Computed values

La2AlN3 (Pnma) was studied in r2SCAN meta-GGA, where its unit cell volume (Z = 4) equals 361.7 Å³.